K₂Sb₂SeS₃ [P1] | r2SCAN+rVV10 | cell volume 237.0 Å³ | number of formula units Z 1 | volume per atom 29.62 Å³
YTiGe [P4/nmm] | r2SCAN meta-GGA | cell volume 126.5 Å³ | number of formula units Z 2 | volume per atom 21.09 Å³
Ti₂PdGe₂ [C2/m] | r2SCAN meta-GGA | cell volume (Z = 4) 320.0 Å³
La₂ScZrPt₂ [Ibam] | r2SCAN meta-GGA | cell volume 609.4 Å³ | number of formula units Z 4 | volume per atom 25.39 Å³
orthorhombic BeSiN₂ | HSE06+D3 | cell volume 129.4 Å³ | number of formula units Z 4
hexagonal perovskite Ba₅Nb₄O₁₅ | GGA-PBEsol | cell volume (Z = 1) 337.7 Å³ | volume per atom 14.07 Å³
LaPdAu₃ [P2₁/m] | r2SCAN meta-GGA | cell volume (Z = 2) 207.8 Å³
MnNi₂In [Fm3̄m] | MACE-MPA-0 (machine-learned potential) | cell volume 224.4 Å³ | number of atoms in the cell 16
Al3InGa4Sb8 [P1] | MACE-MPA-0 (machine-learned potential) | cell volume 488.6 Å³ | number of formula units Z 1 | volume per atom 30.54 Å³
TaPt₅ [P2/m] | optPBE-vdW | cell volume (Z = 1) 96.59 Å³ | volume per atom 16.10 Å³
Ba2OS [R-3m] | PET-OMat-S (machine-learned potential) | cell volume (hexagonal axes) 328.4 Å³ | number of atoms in the cell 12
Ag₆InSn [P4/mmm] | MACE-MPA-0 (machine-learned potential) | cell volume (Z = 1) 154.2 Å³
NaRh₃O₄ [Pm3̄n] | GGA-PBE | cell volume (16 atoms) 181.6 Å³ | volume per atom 11.35 Å³
HfTiGe2 [Cmmm] | MACE-MPA-0 (machine-learned potential) | cell volume 139.5 Å³ | number of formula units Z 2
CaIn₂PbBr₆ [R3] | HSE06 hybrid DFT | cell volume (hexagonal axes) 1132 Å³ | number of formula units Z 3
K₄BeP₂ [R3̄m] | r2SCAN meta-GGA | cell volume (hexagonal axes, 21 atoms) 675.7 Å³